crystal  space group  theory  result
orthorhombic Sc4MgIn3  Pmma, No. 51  DFT-r2SCAN  unit cell volume (Z = 2) 357.8 Å³
hexagonal HfPtSi  P63mc, No. 186  SCAN+rVV10  unit cell volume 97.97 Å³; number of atoms in the cell 6
tetragonal WMoF6  P4/mmm, No. 123  r²SCANh  unit cell volume 136.3 Å³; number of atoms in the cell 8
tetragonal Pd5Pt  P4/mmm, No. 123  EAM (force field)  unit cell volume 88.18 Å³; number of formula units Z 1; volume per atom 14.70 Å³
orthorhombic KLaZr2O6  Imm2, No. 44  DFT-PBEsol  unit cell volume 275.2 Å³; number of atoms in the cell 20
orthorhombic NbMo2Si6  C222, No. 21  r²SCAN+rVV10  unit cell volume 245.7 Å³; number of atoms in the cell 18; volume per atom 13.65 Å³
rhombohedral Mn2(SeO3)(SeO4)  R3, No. 146  r²SCAN+U+rVV10  unit cell volume (hexagonal axes) 472.9 Å³; number of formula units Z 3; volume per atom 14.33 Å³
TiMo4Al3  I4/mmm  DFT-PBEsol  unit cell volume 242.2 Å³; number of atoms in the cell 16; volume per atom 15.14 Å³
hexagonal AgCu2Sn  P-6m2, No. 187  DFT-PBE  unit cell volume 73.27 Å³; number of formula units Z 1; volume per atom 18.32 Å³
Cu2CdGeTe4  I-42m  N12  unit cell volume 452.9 Å³; number of atoms in the cell 16
tetragonal BaTiO3  P4mm, No. 99  CHGNet 0.3.0 (machine-learned potential)  unit cell volume (5 atoms) 67.25 Å³
triclinic CsPr(CO3)2  P-1, No. 2  DFT-r2SCAN  unit cell volume 603.6 Å³; number of atoms in the cell 40
tetragonal WO3  P4/nmm, No. 129  DFT-PBEsol  unit cell volume (Z = 2) 111.5 Å³
tetragonal Ag8Ge  I4/mmm, No. 139  DFT-r2SCAN  unit cell volume (Z = 2) 311.5 Å³
monoclinic Ba2RhRuO6  C2/m, No. 12  DFT-r2SCAN  unit cell volume (40 atoms) 550.0 Å³
WMoTe4  P-6m2  r²SCAN+rVV10  unit cell volume (6 atoms) 154.1 Å³
triclinic C9H6O8Pb2  P-1, No. 2  r²SCAN+rVV10  unit cell volume (Z = 2) 531.0 Å³; volume per atom 10.62 Å³
tetragonal Ni4AgAl5  P4/mmm, No. 123  DFT-r2SCAN  unit cell volume 126.1 Å³; number of atoms in the cell 10; volume per atom 12.61 Å³
Pb2SbVO6  Amm2  MACE-MPA-0 (machine-learned potential)  unit cell volume (20 atoms) 271.3 Å³
monoclinic Ba3B2S6  C2/m, No. 12  r²SCAN+rVV10  unit cell volume (Z = 2) 576.0 Å³
rhombohedral Cs3PS3  R3m, No. 160  MACE-MPA-0 (machine-learned potential)  unit cell volume (hexagonal axes, 21 atoms) 754.3 Å³; volume per atom 35.92 Å³
monoclinic SnGeTe2S2  C2, No. 5  DFT-HSE06  unit cell volume (12 atoms) 396.5 Å³
monoclinic In2AsSb  Cm, No. 8  WC  unit cell volume 498.6 Å³; number of formula units Z 4; volume per atom 31.16 Å³
NaCe2Se4  I-42d  DFT-r2SCAN  unit cell volume 699.2 Å³; number of atoms in the cell 28